DFT results

r2SCAN meta-GGA run on zinc fluorogermanate (ZnGeF6) (P-31c) finished: vibrational entropy (50 K) = 11.2 J/(mol K), vibrational entropy (100 K) = 42.4 J/(mol K), vibrational entropy (200 K) = 112.8 J/(mol K), vibrational entropy (298 K) = 171.2 J/(mol K), vibrational entropy (600 K) = 294.4 J/(mol K), vibrational entropy (1000 K) = 392.8 J/(mol K)
r2SCAN+rVV10 run on BaAu2GeSe2S2 (C2) finished: vibrational entropy (50 K) = 68.0 J/(mol K), vibrational entropy (100 K) = 144.8 J/(mol K), vibrational entropy (200 K) = 253.6 J/(mol K), vibrational entropy (298 K) = 325.6 J/(mol K), vibrational entropy (600 K) = 460.8 J/(mol K), vibrational entropy (1000 K) = 561.6 J/(mol K)
r2SCAN+rVV10 run on cesium diiodobromide (CsI2Br) (Pnma) finished: vibrational entropy (50 K) = 61.2 J/(mol K), vibrational entropy (100 K) = 118.0 J/(mol K), vibrational entropy (200 K) = 183.2 J/(mol K), vibrational entropy (298 K) = 222.4 J/(mol K), vibrational entropy (600 K) = 291.6 J/(mol K), vibrational entropy (1000 K) = 342.4 J/(mol K)
r2SCAN+U run on cesium rubidium vanadium fluoride (Cs2RbV3F12) (P-1) finished: vibrational entropy (50 K) = 79 J/(mol K), vibrational entropy (100 K) = 193 J/(mol K), vibrational entropy (200 K) = 383 J/(mol K), vibrational entropy (298 K) = 527 J/(mol K), vibrational entropy (600 K) = 815 J/(mol K), vibrational entropy (1000 K) = 1039 J/(mol K)
r2SCAN meta-GGA run on Ca4GeN4 (P21/c) finished: vibrational entropy (50 K) = 8.1 J/(mol K), vibrational entropy (100 K) = 40.5 J/(mol K), vibrational entropy (200 K) = 117.9 J/(mol K), vibrational entropy (298 K) = 183.6 J/(mol K), vibrational entropy (600 K) = 323.1 J/(mol K), vibrational entropy (1000 K) = 432.9 J/(mol K)
r2SCAN+rVV10 run on strontium indium phosphide (Sr3In2P4) (Pnnm) finished: vibrational entropy (50 K) = 36.0 J/(mol K), vibrational entropy (100 K) = 108.0 J/(mol K), vibrational entropy (200 K) = 225.9 J/(mol K), vibrational entropy (298 K) = 306.9 J/(mol K), vibrational entropy (600 K) = 458.1 J/(mol K), vibrational entropy (1000 K) = 572.4 J/(mol K)
r2SCAN+U run on calcium manganese fluoride (CaMn2F6) (P42/mnm) finished: vibrational entropy (50 K) = 18.9 J/(mol K), vibrational entropy (100 K) = 67.5 J/(mol K), vibrational entropy (200 K) = 163.8 J/(mol K), vibrational entropy (298 K) = 237.6 J/(mol K), vibrational entropy (600 K) = 384.3 J/(mol K), vibrational entropy (1000 K) = 495.9 J/(mol K)
r2SCAN meta-GGA run on titanium pyroarsenate (TiAs2O7) (P21/c) finished: vibrational entropy (50 K) = 13 J/(mol K), vibrational entropy (100 K) = 45 J/(mol K), vibrational entropy (200 K) = 117 J/(mol K), vibrational entropy (298 K) = 180 J/(mol K), vibrational entropy (600 K) = 321 J/(mol K), vibrational entropy (1000 K) = 440 J/(mol K)
r2SCAN meta-GGA run on copper magnesium oxide (Cu6MgO8) (Fm-3m) finished: vibrational entropy (50 K) = 14 J/(mol K), vibrational entropy (100 K) = 60 J/(mol K), vibrational entropy (200 K) = 172 J/(mol K), vibrational entropy (298 K) = 274 J/(mol K), vibrational entropy (600 K) = 499 J/(mol K), vibrational entropy (1000 K) = 682 J/(mol K)
r2SCAN meta-GGA run on CaPdVO5 (P-1) finished: vibrational entropy (50 K) = 10.4 J/(mol K), vibrational entropy (100 K) = 40.8 J/(mol K), vibrational entropy (200 K) = 108.0 J/(mol K), vibrational entropy (298 K) = 162.4 J/(mol K), vibrational entropy (600 K) = 281.6 J/(mol K), vibrational entropy (1000 K) = 377.6 J/(mol K)
r2SCAN+rVV10 run on BaSnP2Se8 (P-3) finished: vibrational entropy (50 K) = 89 J/(mol K), vibrational entropy (100 K) = 206 J/(mol K), vibrational entropy (200 K) = 368 J/(mol K), vibrational entropy (298 K) = 476 J/(mol K), vibrational entropy (600 K) = 678 J/(mol K), vibrational entropy (1000 K) = 828 J/(mol K)
r2SCAN+rVV10 run on barium gold sulfide (BaAu2S2) (I41/amd) finished: vibrational entropy (50 K) = 54.0 J/(mol K), vibrational entropy (100 K) = 104.5 J/(mol K), vibrational entropy (200 K) = 172.0 J/(mol K), vibrational entropy (298 K) = 217.5 J/(mol K), vibrational entropy (600 K) = 301.5 J/(mol K), vibrational entropy (1000 K) = 364.5 J/(mol K)